Calculated properties

InOCl (space group Pmmn) by HSE06+D3(BJ) → unit cell volume 113.8 Å³, number of formula units Z 2, volume per atom 18.96 Å³
Ni-Ag-Cu compound NiAg3Cu4 (space group P2/m) by DFT-r2SCAN → unit-cell volume 108.2 Å³, number of formula units Z 1
CO2 (space group Pa-3) by rev-vdW-DF2 → volume of the conventional unit cell (Z = 4) 176.0 Å³
Tl2In10Sn3Te19 (space group C2) by r2SCAN+rVV10 → unit cell volume 2444 Å³, number of atoms in the cell 68
Ag-Au compound Ag2Au3 (space group C2/m) by DFT-r2SCAN → unit cell volume 174.2 Å³, number of atoms in the cell 10
AcAsS (space group Pnma) by DFT-r2SCAN → volume of the unit cell 640.1 Å³, number of formula units Z 8, volume per atom 26.67 Å³
LaAlO3 (lanthanum aluminum oxide) (space group I4/mcm) by PET-OMat-S (machine-learned potential) → volume of the unit cell (20 atoms) 222.5 Å³, volume per atom 11.13 Å³
Sc3Nb2Ge3 (scandium niobium germanide) (space group P63/mcm) by DFT-r2SCAN → cell volume 296.5 Å³, number of formula units Z 2, volume per atom 18.53 Å³
wurtzite BeO (space group P63mc) by DFT-PBEsol → volume of the unit cell (Z = 2) 27.55 Å³
ordered PbS0.5Se0.5 (space group R-3m) by DFT-PBE → volume of the unit cell (hexagonal axes, 12 atoms) 341.1 Å³
alpha-spodumene (LiAlSi2O6) by DFT-PBEsol → unit-cell volume 392.0 Å³, number of atoms in the cell 40
Ba3MoO6 (barium molybdenum oxide) (space group R-3) by mBEEF → conventional cell volume (hexagonal axes) 1108 Å³, number of formula units Z 6
Os-Ir compound OsIr2 (space group Immm) by DFT-r2SCAN → unit cell volume 84.78 Å³, number of formula units Z 2, volume per atom 14.13 Å³
Ir-Rh compound IrRh (space group P4/mmm) by PET-OMat-S (machine-learned potential) → volume of the conventional unit cell 28.51 Å³, number of atoms in the cell 2
Ba8Mn8O23 (barium manganese oxide) (space group Amm2) by r2SCAN+U → volume of the conventional unit cell 1070 Å³, number of atoms in the cell 78
IrRhAl4 (space group C2/m) by r2SCAN+SOC → unit cell volume (Z = 2) 167.8 Å³